Computed values

* LaFeCoC2 (space group I-4m2): HSE06 theoretical electronic band gap 0.0 eV
* Pd(NO3)2 (space group P21/c): r2SCAN + SOC intrinsic thermopower at 900 K with a scattering rate proportional to the density of states 867 uV/K
* Hg3Sb2AsP3 (space group Cm): r2SCAN+D3(BJ) formation energy 0.1 eV atom⁻¹
* LiAg3Ru2O6 (space group C2/m), at 600 K: r2SCAN κ_lat 4.1 W/(m·K), monoisotopic lattice thermal conductivity 4.1 W/(m·K), polycrystalline lattice thermal conductivity (100 nm grain size) 3.1 W/(m·K), lattice thermal diffusivity 1.3 mm²/s, volumetric heat capacity at constant volume 3.18 MJ/(m³ K), anharmonic phonon linewidth as a percentage of phonon frequency (weighted by heat capacity) 5.6
* A15 W(100) grown on LaMg3(100): r2SCAN+rVV10 interface separation energy 3.40 J/m^2, shortest distance across the interface 2.87 Å, interfacial contact potential 1.65 eV
* La4IrPtAg2 (space group P2/m): r2SCAN absorptive part of the interband relative permittivity at 0.5 eV 53, absorptive part of the interband relative permittivity at 0.75 eV 43, absorptive part of the interband relative permittivity at 1 eV 35, absorptive part of the interband relative permittivity at 1.25 eV 33, absorptive part of the interband relative permittivity at 1.5 eV 30, absorptive part of the interband relative permittivity at 2 eV 10
* ordered PbAs0.25P0.75 (space group P-3): r2SCAN+rVV10 bulk elastic modulus 27 GPa
* MnCu4Au (space group F-43m): r2SCAN avg. Bader vol. (Mn) 11.8 Å^3, avg. Bader vol. (Cu) 11.9 Å^3, avg. Bader vol. (Au) 20.0 Å^3
* MgO2 (space group Immm): r2SCAN+D3(BJ)+SOC cell volume per atom 9 A^3/atom
* MnGeB2O6 (space group P312), temperature: 300: Boltzmann equation in PET-MAD, on a structure that the potential relaxed and DFT didn't direction-averaged lattice thermal conductivity at 300 K from the phonon BTE with a machine-learning interatomic potential 16.79 W/(m·K), maximum directional lattice thermal conductivity κ_lat at T = 300 K (BTE with MLIP force constants) 17.87 W/(m·K), κL along the lowest-κ direction at 300 K (MLIP, BTE) 14.61 W/(m·K), κL anisotropy (max/min) at 300 K from the phonon BTE with an ML potential 1.22, average isotopically pure lattice thermal conductivity at 300 K (BTE, machine-learning potential) 17.14 W/(m·K), phonon ⟨Γ/ω⟩ at 300 K (MLIP, BTE) 1.03 %
* V6PdSn (space group Pm-3): r2SCAN average Bader charge of V 0.51 e, average Bader charge of Pd -1.73 e, average Bader charge of Sn -1.30 e
* Ba2Ru3O9 (space group I23): r2SCAN E_coh 5.27 eV atom⁻¹
* Ni3PtSe8 (space group R-3m): r2SCAN+rVV10 Drude plasma energy ħΩ_p 2.54 eV, Fermi-surface rms average of vF 4.16 ×10⁵ m/s, figure of merit ρ0λ 32.4 ×10⁻¹⁶ Ω m², ħω_p,min 2.52 eV, maximum Drude plasma frequency 2.60 eV, best-axis ρλ 29.8 ×10⁻¹⁶ Ω m²
* Sr4As2N (space group I4/mmm): r2SCAN + SOC local orbital moment on N for spin quantisation along the a axis -0.003 μB
* Ba3Ge4Si2 (space group C2/m): r2SCAN absorptive part of the interband relative permittivity at 0.5 eV 13, absorptive part of the interband relative permittivity at 0.75 eV 9.7, absorptive part of the interband relative permittivity at 1 eV 11, absorptive part of the interband relative permittivity at 1.25 eV 9.3, absorptive part of the interband relative permittivity at 1.5 eV 9.1, absorptive part of the interband relative permittivity at 2 eV 11
* Ta4CS5 (space group C2/m): r2SCAN NN Ta–C separation 2.10 Å, NN Ta–S separation 2.44 Å
* YSc4 (space group I4/mmm): MACE-MPA-0 (machine-learned potential) lowest q = 0 optical phonon frequency ν_opt (minus sign if imaginary) 85.32 cm⁻¹
* In2SnO5 (space group Cmcm): PBEsol lowest q = 0 optical phonon frequency ν_opt (minus sign if imaginary) 84.43 cm⁻¹, ⟨ε∞⟩ 4.395, orientation-averaged phonon thermal conductivity at 300 K 6.761 W/(m·K), isotopically pure lattice thermal conductivity κ_pure at 300 K, averaged over x, y and z 6.779 W/(m·K), zero-frequency electronic refractive index (directional average) 2.096
* BeZn2SeTe2 (space group Imm2): HSE06 theoretical electronic band gap 2.5 eV
* C11H14ClNO (space group P-1): r2SCAN+rVV10 avg. Bader vol. (C) 9.2 Å^3, avg. Bader vol. (H) 6.3 Å^3, avg. Bader vol. (O) 16.3 Å^3, avg. Bader vol. (N) 13.9 Å^3, avg. Bader vol. (Cl) 30.0 Å^3
* MgCdSnSe2S (space group Cm): r2SCAN cell volume per atom 23 A^3/atom
* Hf2MoIn (space group P4/mmm): r2SCAN formation energy -0.3 eV atom⁻¹
* Sc5SiS4 (space group I4/m), (110)-oriented surface, ScS termination above ScS and ScSi: r2SCAN mean of the two principal surface stresses (tension positive) 0.7 N/m
* BaIn2S2Se2 (space group Cccm): PBEsol formation energy -1.1 eV atom⁻¹